FeWB in P-62m; DFT-r2SCAN; cell volume: 93.78 Å³; number of atoms in the cell: 9; volume per atom: 10.42 Å³
Al8Co2PtNi in P422; EAM (force field) (remark: doubtful: it relaxed to a cell whose proportions differ from the given one's by over 8%); cell volume: 191.5 Å³; number of atoms in the cell: 12
CdAs2P2 in P2_1/c; DFT-r2SCAN; cell volume: 226.0 Å³; number of formula units Z: 2
ordered Si0.75Ge0.25 in P-4m2; PET-MAD-S 1.6 (machine-learned potential); cell volume: 83.05 Å³; number of atoms in the cell: 4; volume per atom: 20.76 Å³
InB5Sb6 in P3m1; DFT-r2SCAN; cell volume (12 atoms): 252.4 Å³
GaPO2S2 in C2; DFT-r2SCAN; cell volume (Z = 2): 226.7 Å³
PtTe2 in C2/m; DFT-PBE; cell volume (6 atoms): 155.2 Å³
Hg4As6O11 in C2/c; r2SCAN+rVV10; cell volume: 1535 Å³; number of formula units Z: 4
ZnCu2SiS4 in Fmm2; DFT-r2SCAN; cell volume (Z = 4): 572.1 Å³
SnCdCu2SeTe3 in Cm; HISS; cell volume: 458.3 Å³; number of atoms in the cell: 16; volume per atom: 28.65 Å³
Sn4Co8Y3 in P6_3mc; DFT-r2SCAN; cell volume (Z = 2): 512.7 Å³
RhKS2 in R3m; BEEF-vdW; cell volume (hexagonal axes, 12 atoms): 250.4 Å³
Nb2LaKO6 in P4/mmm; MACE-MPA-0 (machine-learned potential); cell volume: 134.9 Å³; number of formula units Z: 1
B2PN in P4/mmm; GFN1-xTB (tight binding); cell volume: 33.28 Å³; number of atoms in the cell: 4; volume per atom: 8.321 Å³
Cu8Ru in I4/mmm; GFN1-xTB (tight binding); cell volume: 251.5 Å³; number of formula units Z: 2; volume per atom: 13.97 Å³
MnS2 in P6_3mc; r2SCAN+rVV10; cell volume (6 atoms): 110.1 Å³